Within r2SCAN, the Ti_Hf–V_Hf center in ferroelectric orthorhombic hafnium oxide (remark: Ti_Hf–v_Hf(-4) may not be converged; Ti_Hf–v_Hf can rearrange into a lower defect) is found to have a metastable transition level ε(3−/4−) measured from the VBM of 0.97 eV.